First-principles data

At the PET-OMat-S (machine-learned potential) level, L10 PdCd shows a unit cell volume (2 atoms) of 35.12 Å³.

According to DFT-HSE06, Cs2SrTe2O8 (R-3m) has a unit cell volume (hexagonal axes) of 778.2 Å³ and a number of formula units Z of 3.

At the DFT-HSE06 level, BaPt2Au3 (P6/mmm) shows a unit cell volume (Z = 1) of 126.1 Å³.

At the DFT-r2SCAN level, trigonal Se (P3121) shows a unit cell volume of 87.41 Å³ and a number of atoms in the cell of 3.

At the DFT-PBEsol level, Ga3Al2AsSb4 (Cm) shows a unit cell volume of 550.8 Å³ and a number of formula units Z of 2.

At the DFT-PBEsol level, Mg₂CdZnTe₄ (P4̄m2) shows a unit cell volume of 257.5 Å³, a number of atoms in the cell of 8 and a volume per atom of 32.19 Å³.

According to DFT-PBEsol, Ni₂Cu₃ (C2/m) has a unit cell volume of 108.3 Å³ and a number of atoms in the cell of 10.

According to PET-OMat-S (machine-learned potential), Si₃Ge₂Sn (P3m1) has a unit cell volume of 143.5 Å³, a number of atoms in the cell of 6 and a volume per atom of 23.91 Å³.